DFT results

| formula | symmetry | case | theory | calculated bandgap [eV] | expt. |
|---|---|---|---|---|---|
| MgCd2HgS4 | I-42m | +0.8% uniaxial strain along [100] | r2SCAN meta-GGA | 1.6 | - |
| RaAu₂SnS₄ | I222, No. 23 | - | TASK | 2.1 | - |
| KTl(SeH)2 | I4/m | - | HSE06 hybrid DFT | 2.4 | - |
| BaSrCu₂O₄ | P4/mmm, No. 123 | - | r2SCAN meta-GGA | 0.1 | - |
| ordered CdSe₀.₇₅Te₀.₂₅ | R3m, No. 160 | - | HSE06 hybrid DFT | 0.9 | - |
| ordered Sn₀.₅Ge₀.₅S₂ | I4̄, No. 82 | 1 + 1 superlattice | WC | 1.9 | - |
| LaRh₂GaSn | P4/nmm, No. 129 | - | HSE06 hybrid DFT | 0.0 | - |
| AgBi₂TaO₆ | P2₁/c, No. 14 | - | HSE06 hybrid DFT | 3.2 | - |
| Ba₄AgInI₂ | P2/m, No. 10 | - | HSE06 hybrid DFT | 0.0 | - |
| Mg₂SiGeSb₄ | I4̄, No. 82 | - | DFT-LDA | 0.5 | - |
| Rb₂CdZn₂O₄ | C2/m, No. 12 | - | HSE06 hybrid DFT | 2.6 | - |
| ordered Ge₀.₅Si₀.₅ | P3₁12, No. 151 | - | r2SCAN+rVV10 | 1.5 | Ge0.5Si0.5 (alloy, amorphous): optical gap 1.45 eV (film, hydrogenated a-Si,Ge:H, about 50 at.% Ge, glow discharge, Tauc plot) |